Simulation summary

At the HSE06 hybrid DFT level, chalcopyrite zinc germanium arsenide (I-42d) shows a calculated band gap of 1.03 eV. As measured, ZnGeAs2 (I-42d) has a band gap of 1.15 eV (chalcopyrite, at Γ).

According to r2SCAN+rVV10, NaAg2GeF8 (P2/m) has a calculated band gap of 0.62 eV.